Computed values

| Crystal | Symmetry | Method | Result |
|---|---|---|---|
| rhombohedral TlAgO2 | R-3m, rhombohedral | PBEsol | volume of the unit cell (hexagonal axes, 12 atoms) 193.6 Å³ |
| tetragonal InCu2BSe4 | I-4, tetragonal | r2SCAN+rVV10 | volume of the unit cell (16 atoms) 325.3 Å³ |
| MoP2 | P63/mmc | r2SCAN | volume of the unit cell 181.0 Å³; number of formula units Z 4; volume per atom 15.09 Å³ |
| triclinic Sn2Cu8S9 | P1, triclinic | PBEsol | volume of the unit cell 347.1 Å³; number of atoms in the cell 19; volume per atom 18.27 Å³ |
| rhombohedral B5NAs2Sb2 | R3m, rhombohedral | HSE06 | volume of the unit cell (hexagonal axes, Z = 3) 417.0 Å³ |
| orthorhombic SrBaO4 | Pmmm, orthorhombic | SevenNet-l3i5 (machine-learned potential) | volume of the unit cell 103.8 Å³; number of formula units Z 1 |
| D022 niobium trialuminide | - | AM05 | volume of the unit cell 125.0 Å³; number of atoms in the cell 8 |
| monoclinic VCrCd2O6 | P21/c, monoclinic | r2SCAN+U | volume of the unit cell 210.6 Å³; number of atoms in the cell 20; volume per atom 10.53 Å³ |
| monoclinic PbCuSr2Te4 | P2/m, monoclinic | r2SCAN | volume of the unit cell 271.1 Å³; number of atoms in the cell 8 |
| VCl3 | R-3 | r2SCAN+rVV10 | volume of the unit cell (hexagonal axes, Z = 6) 550.3 Å³ |
| tetragonal Mn3CrV4 | P4/mmm, tetragonal | r2SCAN | volume of the unit cell (Z = 1) 103.1 Å³ |
| hexagonal YLu3 | P63/mmc, hexagonal | r2SCAN | volume of the unit cell (Z = 2) 243.3 Å³ |